First-principles data

rhombohedral Rh₃Ca₂P (No. 166); anisotropic Eliashberg theory in PBEsol; superconducting transition temperature from anisotropic Eliashberg theory 2.0 K